Computed values

Na6InSn2 [R-3m] by r2SCAN -> formation energy relative to the convex hull 19 meV atom⁻¹, E_coh per atom 1.93 eV atom⁻¹, N(E_F) 0.34 per eV per atom, bare electronic specific heat coefficient γ 7.20 mJ/(mol K²), ρ 3.05 g/cm³, formation enthalpy with spin-orbit coupling -0.227 eV atom⁻¹
Cu5Ga [R32] by r2SCAN -> formation energy relative to the convex hull 0.0 meV atom⁻¹, E_coh per atom 3.79 eV atom⁻¹, N(E_F) 0.28 per eV per atom, bare electronic specific heat coefficient γ 3.90 mJ/(mol K²), ρ 9.02 g/cm³
Cs3CeNp3S8 [R-3m] by r2SCAN+rVV10 -> formation energy relative to the convex hull 4 meV atom⁻¹, E_coh per atom 5.05 eV atom⁻¹, N(E_F) 0.55 per eV per atom, bare electronic specific heat coefficient γ 19.5 mJ/(mol K²), ρ 5.24 g/cm³, formation enthalpy with spin-orbit coupling -1.940 eV atom⁻¹
Sc4ZnC2Sb [P-6m2] by r2SCAN -> formation energy relative to the convex hull 99 meV atom⁻¹, E_coh per atom 5.07 eV atom⁻¹, N(E_F) 0.37 per eV per atom, bare electronic specific heat coefficient γ 7.04 mJ/(mol K²), ρ 4.63 g/cm³, formation enthalpy with spin-orbit coupling -0.654 eV atom⁻¹